First-principles data

According to r2SCAN+rVV10, C14H18Cl4MoN2 in C2/m, monoclinic has a quadrupole coupling size (Mo) of 8.79 MHz, a highest NQR line (Mo) of 2.64 MHz, a field gradient Vzz (Cl) of 9.72 ×10²¹ V/m², a field gradient's asymmetry (Cl) of 0.45, a quadrupole coupling size (Cl) of 19.2 MHz and a highest NQR line (Cl) of 9.91 MHz.
At the r²SCAN level, Co3CrSe4 in P-43m, cubic shows a quadrupole coupling size (Cr) of 5.89 MHz, a highest NQR line (Cr) of 2.96 MHz, a field gradient Vzz (Se) of 6.27 ×10²¹ V/m² and a field gradient's asymmetry (Se) of 0.23.